DFT results

Calculations on Al3 Ba1 Ir1 (space group No. 74) with r2SCAN meta-GGA yield a mean ε2 over 800–2500 nm (interband only, no Drude term) of 18.

With r2SCAN meta-GGA, we obtain for B6 Ir1 Y2 (space group No. 55) a mean ε2 over 800–2500 nm (interband only, no Drude term) of 19.

With r2SCAN meta-GGA, we obtain for La2 P1 Pd4 Sb3 (space group No. 115) a mean ε2 over 800–2500 nm (interband only, no Drude term) of 32.

Calculations on As1 Pd8 Zn2 (space group No. 71) with r2SCAN meta-GGA yield a mean ε2 over 800–2500 nm (interband only, no Drude term) of 43.